First-principles data

[r2SCAN+rVV10] C8H10K4O13(20-1) surface (C2, no. 5), H-terminated, with O beneath and, on the other side, K-terminated, with KO beneath: mean surface energy γ = 0.32 J/m2, E − E_VBM of occupied surface states = 0.28 eV, average isotropic surface stress (positive = tensile) = 0.3 N/m
[r2SCAN meta-GGA] ordered Hf1.5Zr1.5In(010) surface (Pmmm, no. 47), Hf2Zr2-terminated, with HfZrIn2 beneath and, on the other side, HfZrIn2-terminated, with Hf2Zr2 beneath: mean surface energy γ = 1.78 J/m2, average isotropic surface stress (positive = tensile) = 2.2 N/m
[r2SCAN meta-GGA] CaPt3P(001) surface (P4/nmm, no. 129), Pt-terminated, with 2 Ca beneath and, on the other side, P-terminated, with 4 Pt beneath: mean surface energy γ = 1.45 J/m2, average isotropic surface stress (positive = tensile) = 1.2 N/m
[r2SCAN meta-GGA] CaVO3(110) surface (C2/m, no. 12), terminated by half a layer of O, with V beneath and, on the other side, terminated by half a layer of O, with Ca beneath: mean surface energy γ = 1.37 J/m2, average isotropic surface stress (positive = tensile) = -1.9 N/m